When BaMg$_{2}$Si$_{2}$ (space group P4/nmm) is calculated with r²SCAN, the average interband ε₂ between 800 and 2500 nm is 8.6.

When MgNi$_{2}$Ga$_{2}$ (space group P4/mbm) is calculated with r²SCAN, the average interband ε₂ between 800 and 2500 nm is 36.

We ran r²SCAN on CaYPd$_{8}$B$_{2}$ (space group P6/mmm) and found that its average interband ε₂ between 800 and 2500 nm is 34.

We ran r²SCAN on PdAg$_{2}$Zn (space group P4/mmm) and found that its average interband ε₂ between 800 and 2500 nm is 31.

We ran r²SCAN on Zr$_{3}$PtAu$_{2}$Al$_{3}$ (space group P$\bar{6}$2m) and found that its average interband ε₂ between 800 and 2500 nm is 33.

When HfTiIr (space group Imma) is calculated with r²SCAN, the average interband ε₂ between 800 and 2500 nm is 36.

We ran r²SCAN on Y$_{4}$Pt$_{5}$Cu (space group C2/m) and found that its average interband ε₂ between 800 and 2500 nm is 41.

When MoFe$_{2}$Pt (space group I$\bar{4}$m2) is calculated with r²SCAN, the average interband ε₂ between 800 and 2500 nm is 45.